DFT results

| Crystal | Symmetry | Case | expt. | Functional | Remark | Enthalpy of formation [eV/atom] |
|---|---|---|---|---|---|---|
| Ti<sub>3</sub>FeCu<sub>2</sub>Al<sub>3</sub> | P-62m, no. 189 | - | - | r2SCAN | - | -0.29 |
| SrMnPu<sub>2</sub>N<sub>4</sub> | Cmcm, no. 63 | - | - | r2SCAN | - | -1.23 |
| TaMn<sub>3</sub> | P3m1, no. 156 | - | - | r2SCAN | - | -0.04 |
| ThIrBi | F-43m, no. 216 | - | - | r2SCAN+SOC | - | -0.82 |
| antifluorite lithium sulfide | Fm-3m, no. 225 | - | formation enthalpy -447 kJ/mol (cubic) | PBE | - | -1.36 |
| ordered LaIn<sub>0.25</sub>Ga<sub>0.75</sub>O<sub>3</sub> | P-1, no. 2 | - | - | r2SCAN | - | -2.91 |
| AgInGeS3 | Cmcm | - | - | r2SCAN | - | -0.39 |
| K<sub>2</sub>RaTa<sub>2</sub>O<sub>7</sub> | I4/mmm, no. 139 | - | - | r2SCAN | - | -2.94 |
| Cs4AgAu3 | Pmm2 | - | - | r2SCAN | - | -0.27 |
| In<sub>5</sub>N<sub>2</sub>PAs<sub>2</sub> | R3m, no. 160 | - | - | r2SCAN+SOC | doubtful: it includes the strain energy of another functional's geometry | -0.06 |
| ScTc<sub>2</sub> | Fd-3m, no. 227 | - | - | r2SCAN | - | -0.29 |
| Fe<sub>2</sub>Co<sub>5</sub>Ni<sub>2</sub>Si | P4/mmm, no. 123 | - | - | OFR2 | - | 0.09 |
| V<sub>5</sub>B<sub>6</sub> | Cmmm, no. 65 | - | - | r2SCAN | - | -0.89 |
| Ni31Si12 | P321 | - | formation enthalpy -0.4459 eV/atom | OFR2 | - | -0.47 |
| Ti<sub>3</sub>ZnC | Pm-3m, no. 221 | - | - | PBEsol | - | -0.54 |
| LiMgPtBi | F-43m, no. 216 | - | - | PBEsol | - | -0.48 |
| Ru<sub>3</sub>Rh | Pmmn, no. 59 | - | - | r2SCAN | - | 0.01 |
| Y2Ge | Pnnm | - | - | r2SCAN | - | -0.74 |
| CsAgMnCl<sub>4</sub> | P2<sub>1</sub>/m, no. 11 | - | - | r2SCAN+U+rVV10 | - | -1.51 |
| Zr<sub>5</sub>Si<sub>2.25</sub>Ga<sub>0.75</sub> | P6<sub>3</sub>/mcm, no. 193 | statistically disordered mixed crystal | - | r2SCAN | - | -0.80 |
| Ca<sub>2</sub>Zn<sub>5</sub>Al<sub>2</sub> | P4/mmm, no. 123 | - | - | PET-OMAD-S (machine-learned potential) | - | -0.10 |
| MgZrS<sub>3</sub> | C2/m, no. 12 | - | - | r2SCAN+rVV10 | - | -1.71 |
| akermanite dicalcium magnesium disilicate | - | - | formation enthalpy -3877.2 kJ/mol, or -3.3487 eV/atom (akermanite, 298 K) | r2SCAN | - | -3.23 |
| ordered Ga<sub>2</sub>Te<sub>2.5</sub>Se<sub>0.5</sub> | Cm, no. 8 | - | - | r2SCAN | doubtful: it includes the strain energy of another functional's geometry | -0.35 |